IrSiS (space group P2₁/c, No. 14) / DFT-r2SCAN / volume: 16 Å³/atom
V2Ir3Pt3 (space group P-6m2) / DFT-r2SCAN / site moments (Ir): -0.08 μB